{"compound": "Ba2CN2I2", "space_group": "C2/m", "system": "(010) surface, 7.1 Å film", "method": "hybrid DFT (HSE06)", "theoretical E_g^dir [eV]": 4.064}
{"compound": "rhombohedral CrSn3Se6", "space_group": "R3, No. 146", "method": "r²SCAN+rVV10", "N(E_F) including spin-orbit coupling [per eV per atom]": 0.35}
{"compound": "monoclinic GaCuO2", "space_group": "C2/m, No. 12", "method": "hybrid DFT (HSE06)", "volumetric mass density [g/cm^3]": 6.211, "average nearest-neighbor distance [angstrom]": 1.893, "average bond length from Ga to its 6 closest atoms [angstrom]": 1.994, "experiment": "GaCuO2 (R-3m): density 6.034 g/cm³ (X-ray)"}
{"compound": "trigonal CaMnHf2Se6", "space_group": "P312, No. 149", "method": "DFT (r2SCAN)", "ΔE_f [eV/atom]": -1.5}
{"compound": "zinc-blende CdTe", "space_group": "F-43m", "system": "+4.5% shear strain between [001] and [110]", "method": "optB88-vdW", "lowest ω_opt(Γ) (< 0 if imaginary) [1/cm]": 131.8}
{"compound": "rhombohedral sodium hexafluoroniobate(V)", "space_group": "R-3, No. 148", "method": "DFT (r2SCAN)", "electric field gradient (EFG) V_zz at sodium nuclei [×10²¹ V/m²]": -0.061, "asymmetry parameter of the electric field gradient at Na": 0.00, "magnitude of e²qQ/h at the Na site [MHz]": 0.154, "highest-frequency Na NQR line [MHz]": 0.077, "electric field gradient (EFG) V_zz at niobium nuclei [×10²¹ V/m²]": -0.137, "asymmetry parameter of the electric field gradient at Nb": 0.00}
{"compound": "monoclinic Fe2Ti2O7", "space_group": "C2/m, No. 12", "method": "GW (G0W0 from r²SCAN)", "theoretical energy band gap [eV]": 3.2, "experiment": "Fe2Ti2O7 (phase not stated): optical gap 2.5 eV"}
{"compound": "tetragonal CaZrZn", "space_group": "I4/mmm, No. 139", "method": "DFT (r2SCAN)", "Ca 3d partial density of states at the Fermi level per eV per Ca atom": 0.58, "Zr 4d partial density of states at the Fermi level per eV per Zr atom": 1.04, "Zn 3d partial density of states at the Fermi level per eV per Zn atom": 0.012}
{"compound": "monoclinic Ag2CuAu9", "space_group": "C2/m, No. 12", "method": "optB86b-vdW", "remark": "doubtful: it includes the strain energy of another functional's geometry", "ΔE_f [eV/atom]": 0.0}
{"compound": "SrCa3Ge2", "space_group": "Pmc21", "system": "holes", "method": "r²SCAN + spin-orbit coupling", "remark": "The undoped crystal's own electrons and holes change the coefficient by 10 μV/K or more up to 10¹⁸ per cm³ at 600 K and up to 10¹⁹ at 900 K, and the second set's often at heavier doping and lower temperature too. Those values, of which some even have their sign reversed, hang on the gap, and on giving electrons and holes the same relaxation time. r2SCAN usually makes a gap too narrow. HSE06 gives these bands a gap of 0.81 eV", "Seebeck coefficient at 600 K and a carrier concentration of 1e+18 cm⁻³ [μV/K]": 596, "Seebeck coefficient at 600 K and a carrier concentration of 1e+19 cm⁻³ [μV/K]": 417, "Seebeck coefficient at 600 K and a carrier concentration of 1e+20 cm⁻³ [μV/K]": 230, "Seebeck coefficient at 600 K and a carrier concentration of 1e+21 cm⁻³ [μV/K]": 91}
{"compound": "rhombohedral Ir3Ga4", "space_group": "R-3m, No. 166", "method": "DFT (r2SCAN)", "average Bader charge of Ir [e]": -1.03, "average Bader charge of Ga [e]": 0.78}
{"compound": "Fm-3m Cu(111) on a P-3m1 Cs2PtC2(10-10) substrate, fit 2", "method": "r²SCAN+rVV10", "closest atomic contact across the interface [angstrom]": 3.46, "interface dipole [eV]": 3.23}
{"compound": "monoclinic La4As2SbBi", "space_group": "P2/m, No. 10", "system": "-1.2% [100] uniaxial strain", "method": "PET-OMAD-S (machine-learned potential)", "cell volume per atom [Å³/atom]": 32}
{"compound": "YFe2Co2Cu", "space_group": "Amm2", "method": "DFT (r2SCAN)", "maximum local moment m_max [Bohr magnetons]": 2.88, "μ_0M_s [T]": 1.11, "magnitude of the spin polarization at the Fermi level [%]": 45, "energy by which FM order is favored over the best competing order [meV per magnetic atom]": 78}
{"compound": "C6H4N2Se", "space_group": "P21/c", "method": "r²SCAN+rVV10 shifted to the HSE06 gap", "refractive index along the b axis at 589 nm": 1.66, "refractive index (589 nm, 5° from c)": 1.99, "refractive index at 589 nm for light polarized almost perpendicular to the bc plane": 2.10}
{"compound": "orthorhombic calcium pyrotantalate", "space_group": "Cmcm, No. 63", "method": "DFT (r2SCAN)", "Ta–O nearest-neighbor distance [angstrom]": 1.88, "Ca–O nearest-neighbor distance [angstrom]": 2.40}